Formula	Space group	Method	Longest distance from Ga to its first shell of neighbours [Å]
Ga2O3	Pnma	r2SCAN+D3(BJ)	1.974